Computed values

formula & space group & case & functional & remark & result \\
\hline
YTeI & Pmmn & - & r2SCAN+rVV10 & - & formation energy from the elements -1.7 eV per atom \\
sulvanite Cu3NbS4 & P-43m & - & GGA-PBEsol & - & isotropic Poisson ratio (VRH) 0.246; polycrystalline P-wave velocity 4.409 km/s; polycrystalline transverse sound velocity 2.557 km/s; Debye temperature Θ$_{D}$ from the average sound velocity 311.5 K \\
AlHfOs$_{2}$ & Fm$\bar{3}$m & - & r²SCAN & - & crystallographic density D$_{x}$ 15.81 g/cm³; energy relative to competing phases 65 meV per atom; cohesive energy per atom 7.11 eV per atom; DOS(E$_{F}$) 0.80 per eV per atom \\
Ra2ScGaO5 & P-6m2 & - & r²SCAN & - & crystallographic density D$_{x}$ 6.85 g/cm³; energy relative to competing phases -11 meV per atom; cohesive energy per atom 5.60 eV per atom \\
AlNbWC & P$\bar{6}$m2 & - & r²SCAN & - & lowest zone-centre optic mode frequency (negative when imaginary) 67.91 cm^-1; phonon contribution to the basal-plane electrical resistivity at 300 K 17.26 μΩ cm; c-axis ρ$_{e}$-ph at 300 K 54.13 μΩ cm; electron-phonon mass enhancement parameter λ 0.411; electron MFP at 300 K 7.071 nm \\
Tl$_{5}$TaHfTe & P4/nmm & - & r2SCAN+rVV10 & - & calculated bandgap 0.0 eV \\
NaYO2 & R-3m & - & DD-r2SCANH with spin-orbit coupling & - & excess of the smallest direct bandgap over the fundamental bandgap at the DD-r2SCANH level 0.00 eV \\
PdCuCoSn & Pmm2 & - & GGA-PBEsol & - & cell volume per atom 14 A^3/atom \\
MoGaB & Cmcm & - & r²SCAN & - & pressure coefficient dν/dP of the highest optical mode at Γ 3.32 cm⁻¹ per GPa; −∂ln ω/∂ln V of the highest-frequency phonon at Γ 0.96; pressure coefficient of the highest-frequency Raman mode 3.32 cm⁻¹ per GPa; lowest Grüneisen coefficient of Brillouin-zone-centre vibrations with frequencies exceeding 50 cm⁻¹ 0.96; bulk modulus from hydrostatic compression 224 GPa; frequency of the highest optical mode at q = 0 neglecting LO–TO splitting 774 cm^-1 \\
LaBiO2Se & P4/mmm & - & r2SCAN+rVV10 & - & cell volume per atom 19 A^3/atom \\
Sn2Si4C3Ge3 & P3m1 & +1.2% biaxial strain in the (0001) plane & rev-vdW-DF2 & doubtful & ⟨σ$_{∥}$⟩ (tension positive) 1.959 GPa \\
rutile-type zirconium oxide & - & - & r2SCAN+rVV10 & - & magnetic moment per atom 0.0 μB per atom \\